Calculated properties

Crystal & Symmetry & Functional & Result \\
\hline
In$_{2}$Se$_{6}$Ta$_{3}$ & R32 & PET-MAD-S 1.6 (machine-learned potential) & elastic constant C44 11.68 GPa; Poisson's ratio (Hill average) 0.255; longitudinal speed of sound in a polycrystal 3.040 km/s; transverse speed of sound in a polycrystal 1.743 km/s; elastic Debye temperature 199.4 K \\
KLiNaTe$_{4}$V & I-4 & GGA-PBEsol & elastic constant C44 3.40 GPa \\
MoFeGa & I4mm & PET-OMat-S (machine-learned potential) & elastic constant C44 117.0 GPa; Poisson's ratio (Hill average) 0.286; longitudinal speed of sound in a polycrystal 5.758 km/s; transverse speed of sound in a polycrystal 3.150 km/s; elastic Debye temperature 440.1 K \\
AgMg$_{2}$Ni & Fm-3m & LDA & elastic constant C44 71.19 GPa; Poisson's ratio (Hill average) 0.324; longitudinal speed of sound in a polycrystal 5.018 km/s; transverse speed of sound in a polycrystal 2.558 km/s; elastic Debye temperature 345.3 K \\